When AsTaO4 (Cmmm) (on the lattice of SbTaO4) is calculated with PBE (remark: doubtful), the reciprocal of the direction-averaged inverse hole effective mass is 1.966 m₀. When zinc-blende SiGe (F-43m) (at 2 GPa) is calculated with GFN1-xTB (tight binding) (remark: doubtful: the gap is so narrow that the bands may be inverted), the reciprocal of the direction-averaged inverse hole effective mass is 0.216 m₀. When luzonite-type InGa3P4 (P-43m) is calculated with LAK, the reciprocal of the direction-averaged inverse hole effective mass is 0.246 m₀ and the enthalpy of mixing ΔH_mix from the F-43m end members InP and GaP is 28.30 meV per atom. When CdAlInSe4 (I-4) is calculated with LDA, the reciprocal of the direction-averaged inverse hole effective mass is 0.289 m₀, the Hill shear modulus is 20.46 GPa, the Hill-averaged Young's modulus is 52.17 GPa, the C11 is 54.32 GPa, the C12 is 31.26 GPa and the C13 is 30.28 GPa. In experiments on unstrained SiC (3C, F-43m), the hole mass is 0.45 m_e. We ran PBEsol on 3C-silicon carbide (-1.2% uniaxial strain along [110]) and found that its reciprocal of the direction-averaged inverse hole effective mass is 0.498 m₀, its ΔE vs. the undeformed cell is 2.416 meV per atom and its uniaxial stress σ (positive in tension) is -5.628 GPa. When GaAl2P2As (Cm) is calculated with PBEsol, the reciprocal of the direction-averaged inverse hole effective mass is 0.291 m₀, the Hill shear modulus is 45.46 GPa, the Hill-averaged Young's modulus is 114.9 GPa, the Poisson's ratio (Voigt–Reuss–Hill average) is 0.264 and the Vickers hardness (empirical model) is 6.864 GPa. We ran PBEsol on Sc4GaN5 (R-3m) (remark: doubtful: the gap is so narrow that the bands may be inverted) and found that its reciprocal of the direction-averaged inverse hole effective mass is 0.607 m₀. When cubic perovskite LAO is calculated with mBJ (remark: doubtful), the reciprocal of the direction-averaged inverse hole effective mass is 1.758 m₀. We ran RPBE on YSi2VO8 (I-4m2) and found that its reciprocal of the direction-averaged inverse hole effective mass is 2.705 m₀. When B3 beryllium selenide is calculated with PBE, the reciprocal of the direction-averaged inverse hole effective mass is 0.344 m₀. When AlBN2 (P3m1) is calculated with PBEsol, the reciprocal of the direction-averaged inverse hole effective mass is 0.829 m₀. When α-sodium cobalt oxide (+1% biaxial strain in the (0001) plane, other dimensions held) is calculated with mBJ (remark: doubtful), the reciprocal of the direction-averaged inverse hole effective mass is 3.735 m₀.